Simulation summary

r2SCAN+rVV10 gives recoil-free γ-ray resonance absorption by antimony-121 in rocksalt PuSb a Sb isomer shift relative to InSb of 1.17 mm/s, an e²qQ for Sb of 0.16 mm/s, a V$_{zz}$ at the Sb nucleus of -0.36 ×10²¹ V/m² and an asymmetry parameter of the electric field gradient at Sb of 0.00.
r2SCAN+rVV10 predicts that recoil-free γ-ray resonance absorption by antimony-121 in Br8 H2 Rb1 Sb1 (P-1) has a Sb isomer shift relative to InSb of 2.74 mm/s, an e²qQ for Sb of -1.19 mm/s, a V$_{zz}$ at the Sb nucleus of 2.72 ×10²¹ V/m² and an asymmetry parameter of the electric field gradient at Sb of 0.52.
r2SCAN+rVV10 predicts that recoil-free γ-ray resonance absorption by antimony-121 in Pu1 Sb2 Te6 Tl3 (C2/m) has a Sb isomer shift relative to InSb of -6.75 mm/s, an e²qQ for Sb of 1.32 mm/s, a V$_{zz}$ at the Sb nucleus of -3.01 ×10²¹ V/m² and an asymmetry parameter of the electric field gradient at Sb of 0.25.
r²SCAN predicts that the 121Sb Mössbauer spectrum of Zr4Sb2AsP (P-3m1) has a Sb isomer shift relative to InSb of 1.36 mm/s, an e²qQ for Sb of 1.91 mm/s, a V$_{zz}$ at the Sb nucleus of -4.35 ×10²¹ V/m² and an asymmetry parameter of the electric field gradient at Sb of 0.00.
r2SCAN+rVV10 predicts that recoil-free γ-ray resonance absorption by antimony-121 in Pt2 Sb1 Sr2 (Immm) has a Sb isomer shift relative to InSb of 1.43 mm/s, an e²qQ for Sb of 8.58 mm/s, a V$_{zz}$ at the Sb nucleus of -19.6 ×10²¹ V/m² and an asymmetry parameter of the electric field gradient at Sb of 0.17.
r²SCAN gives recoil-free γ-ray resonance absorption by antimony-121 in Al1 Li3 Sb2 (Ibam) a Sb isomer shift relative to InSb of 0.99 mm/s, an e²qQ for Sb of 6.13 mm/s, a V$_{zz}$ at the Sb nucleus of -14.0 ×10²¹ V/m² and an asymmetry parameter of the electric field gradient at Sb of 0.19.
r2SCAN+rVV10 predicts that recoil-free γ-ray resonance absorption by antimony-121 in Eu1 Mg1 Rb2 Sb2 (P-4m2) has a Sb isomer shift relative to InSb of 0.94 mm/s, an e²qQ for Sb of 9.38 mm/s, a V$_{zz}$ at the Sb nucleus of -21.4 ×10²¹ V/m² and an asymmetry parameter of the electric field gradient at Sb of 0.68.
r2SCAN+rVV10 predicts that recoil-free γ-ray resonance absorption by antimony-121 in Cd1 Rb1 Sb1 (P6$_3$/mmc) has a Sb isomer shift relative to InSb of 0.95 mm/s, an e²qQ for Sb of 7.85 mm/s, a V$_{zz}$ at the Sb nucleus of -17.9 ×10²¹ V/m² and an asymmetry parameter of the electric field gradient at Sb of 0.00.
r²SCAN gives recoil-free γ-ray resonance absorption by antimony-121 in Ge1 Sb2 Zr5 (I4/mcm) a Sb isomer shift relative to InSb of 2.24 mm/s, an e²qQ for Sb of -5.48 mm/s, a V$_{zz}$ at the Sb nucleus of 12.5 ×10²¹ V/m² and an asymmetry parameter of the electric field gradient at Sb of 0.88.
r²SCAN predicts that recoil-free γ-ray resonance absorption by antimony-121 in F14 K4 Sb2 Sn1 (P-1) has a Sb isomer shift relative to InSb of -5.67 mm/s, an e²qQ for Sb of 14.84 mm/s, a V$_{zz}$ at the Sb nucleus of -33.8 ×10²¹ V/m² and an asymmetry parameter of the electric field gradient at Sb of 0.34.